Simulation summary

According to PET-MAD-S 1.6 (machine-learned potential), AgCdIrH₆ (F4̄3m, no. 216) has a unit-cell volume (36 atoms) of 325.2 Å³. According to HSE06, chalcopyrite CuAlS₂ (I4̄2d, no. 122) has a volume of the unit cell (16 atoms) of 298.8 Å³ and a volume per atom of 18.68 Å³. At the PBEsol level, Ti₂TcCoB₂ (P2₁/m, no. 11) shows a volume of the conventional unit cell of 130.7 Å³ and a number of formula units Z of 2. At the SOGGA level, Co₂PtPd (Pmmm, no. 47) shows a conventional cell volume (4 atoms) of 50.66 Å³ and a volume per atom of 12.67 Å³. At the rVV10 level, C₁₀H₈As₃O₆V (C2, no. 5) shows a conventional cell volume (56 atoms) of 728.0 Å³. At the MACE-MPA-0 (machine-learned potential) level, InGa₂As₃ (Imm2, no. 44) shows a unit cell volume (Z = 2) of 308.1 Å³. According to rVV10, C₁₂H₁₆Cl₂CuN₄O₂ (P1̄, no. 2) has a unit cell volume (Z = 1) of 361.7 Å³. According to PBEsol, CdHg3Se3Te (R3m) has a unit cell volume (hexagonal axes) of 721.1 Å³, a number of atoms in the cell of 24 and a volume per atom of 30.04 Å³. According to r2SCAN+D3(BJ), LiInSSe (I2₁2₁2₁, no. 24) has a unit cell volume of 383.3 Å³ and a number of atoms in the cell of 16. At the HSE12 level, ZrRh₂Li (P4/mmm, no. 123) shows a volume of the unit cell of 58.88 Å³ and a number of atoms in the cell of 4. According to PET-OMAD-S (machine-learned potential), CSi₅N₈ (F4̄3m, no. 216) has a conventional cell volume (Z = 4) of 433.9 Å³ and a volume per atom of 7.749 Å³. At the PBEsol level, ZrSnO4 (Pc) shows a unit cell volume (12 atoms) of 140.2 Å³ and a volume per atom of 11.68 Å³. According to PET-OMat-S (machine-learned potential), Al₂InGaN₃As (Amm2, no. 38) has a unit cell volume (16 atoms) of 237.2 Å³. At the SevenNet-0 (machine-learned potential) level, Ga₂AlPAs₂ (Imm2, no. 44) shows a volume of the unit cell of 271.8 Å³ and a number of formula units Z of 2. According to PET-OMat-S (machine-learned potential), Cs3Rb2CuSbP (R3m) has a cell volume V (hexagonal axes) of 959.2 Å³ and a number of formula units Z of 3. At the r²SCAN level, Ga₂Ge₇ (P6̄m2, no. 187) shows a volume of the unit cell (Z = 4) of 810.0 Å³ and a volume per atom of 22.50 Å³.